Computed values

orthorhombic Nb-Ta-Mo compound NbTaMo₄ (space group Cmm2) by PBEsol -> bulk modulus 251 GPa